SevenNet-0 (machine-learned potential) gives Zn3Sc in #225 a unit cell volume of 260.9 Å³ and a number of atoms in the cell of 16. PET-OMAD-S (machine-learned potential) predicts that NbV2SiC4 in P3m1 has a unit cell volume (8 atoms) of 93.30 Å³. r²SCAN gives Sn5Bi6 in R-3m a unit cell volume (hexagonal axes, 33 atoms) of 1051 Å³. GGA-PBEsol gives PtZrBa2O6 in #225 a cell volume V of 542.6 Å³, a number of atoms in the cell of 40 and a volume per atom of 13.56 Å³. MACE-MPA-0 (machine-learned potential) gives AlGa2P3 in #156 a cell volume V of 251.3 Å³ and a number of atoms in the cell of 12. r²SCAN gives Sc2S3O12 in #148 a unit-cell volume (hexagonal axes) of 1493 Å³ and a number of atoms in the cell of 102. GGA-PBEsol predicts that FeNb2O3 in P4/mmm has a conventional cell volume of 69.00 Å³, a number of atoms in the cell of 6 and a volume per atom of 11.50 Å³. r²SCAN+D4 predicts that Bi5La3O8Te4 in #8 has a unit cell volume of 833.6 Å³ and a number of formula units Z of 2.